DFT results

Within DFT (r2SCAN), K₂GeTeO₆ (R3) is found to have an E_form of -1.65 eV per atom. Bi₂Ti₂O₇ (C2/m) was studied in DFT (PBEsol), where its E_form equals -2.26 eV per atom. RbVI₆ (C2/m) was studied in TM, where its E_form equals -0.81 eV per atom. Ba₂PdMoTe₄ (P1̄) was studied in DFT (r2SCAN), where its E_form equals -1.14 eV per atom. InBiS₂ (P2₁/m) was studied in PET-OMAD-S (machine-learned potential), where its E_form equals -0.44 eV per atom. Within DFT (r2SCAN), Cu₂Au₃Zn₄ (Immm) is found to have an E_form of -0.09 eV per atom. InBPSb (P3m1) was studied in hybrid DFT (HSE06), where its E_form equals 0.08 eV per atom. Within r2SCAN+rVV10, KYZnTe3 (Cmcm) is found to have an E_form of -1.27 eV per atom. Within r2SCAN+rVV10, SrCuThSe4 (P21/m) is found to have an E_form of -1.61 eV per atom. Y₈Ge₅P (I4̄) was studied in DFT (r2SCAN), where its E_form equals -1.08 eV per atom. Within r2SCAN+U, Ba₄FeRe₂O₁₂ (C2/m) is found to have an E_form of -2.60 eV per atom. Within r2SCAN+rVV10, C₄H₁₀CuN₁₂ (P2₁/c) is found to have an E_form of 0.09 eV per atom. Within rev-vdW-DF2, NiAgMn₃ (Cm) (remark: doubtful: it includes the strain energy of another functional's geometry) is found to have an E_form of 0.36 eV per atom. HfTi₈PbSi₂C₆ (P3m1) was studied in DFT (r2SCAN), where its E_form equals -0.85 eV per atom. Within r2SCAN+rVV10, Sc3Si4Bi3 (P2/m) is found to have an E_form of -0.47 eV per atom. Within DFT (r2SCAN), a random solid solution of Zr₀.₉₂₅Ge₀.₀₇₅O₂ (P2₁/c) is found to have an E_form of -3.57 eV per atom. Within DFT (PBEsol), Zr₂Mg₃Ge (Pmm2) is found to have an E_form of -0.11 eV per atom. WPt₅ (Amm2) was studied in vdW-DF3-opt2 (remark: doubtful: it includes the strain energy of another functional's geometry), where its E_form equals -0.15 eV per atom. C₁₅H₂₀N₂O₃ (Cc) was studied in r2SCAN+rVV10, where its E_form equals -0.25 eV per atom. BaBiSnF₇ (P2₁/c) was studied in DFT (r2SCAN), where its E_form equals -3.04 eV per atom. Within SCAN+rVV10, PbCdSn₂Te₄ (I4/mmm) (remark: doubtful: it includes the strain energy of another functional's geometry) is found to have an E_form of -0.27 eV per atom. Within DFT (r2SCAN), V₅SiC₂ (Cmcm) is found to have an E_form of -0.60 eV per atom. Within DFT-LDA, BiS (P3̄m1) is found to have an E_form of -0.32 eV per atom. Within DFT (PBEsol), Pb3SnCd2Te6 (P3m1) is found to have an E_form of -0.32 eV per atom. Within DFT (r2SCAN), InV₄Se₈ (R3̄m) is found to have an E_form of -0.83 eV per atom. IrRhIn₂ (P4/mmm) was studied in DFT (r2SCAN), where its E_form equals -0.33 eV per atom. YAgSn (P6₃mc) was studied in DFT (r2SCAN), where its E_form equals -0.67 eV per atom. Within DFT (r2SCAN), MgLu3C (Pm-3m) is found to have an E_form of -0.34 eV per atom. V6Ga2CN (C2/m) was studied in SCAN (remark: doubtful: it includes the strain energy of another functional's geometry), where its E_form equals -0.66 eV per atom. Within MACE-MPA-0 (machine-learned potential), Hf₅Zn (P4/mmm) is found to have an E_form of -0.05 eV per atom. CdSnPAs (R3m) was studied in hybrid DFT (HSE06) (remark: doubtful: it includes the strain energy of another functional's geometry), where its E_form equals -0.14 eV per atom. ScV₄Al₈ (I4/mmm) was studied in DFT (r2SCAN), where its E_form equals -0.33 eV per atom.